Within PBEsol, CoCr2NiRh2 [Pm] is found to have a cell volume (Z = 1) of 69.52 Å³.